compound  space group  method  result
Cs3AgCo2Cl8  P-3m1  hybrid DFT (HSE06)  theoretical E_gap 4.10 eV
Nb2CoRh5  I4/mmm  PET-OMat-S (machine-learned potential)  average volume per atom 14.4 Å^3/atom